DFT results

| Crystal | Space group | Method | Remark | DOS within ~0.2 eV of EF [states/eV per atom] | Average band velocity magnitude at EF [10⁵ m/s] |
|---|---|---|---|---|---|
| tin sulfide (Sn₃S) | Pmm2 | LDA+SOC | doubtful: the k-mesh, or the interpolation on it, may be too coarse | 0.407 | 6.932 |
| indium selenide (InSe₂) | P-3m1 | r²SCAN | - | 0.655 | 5.599 |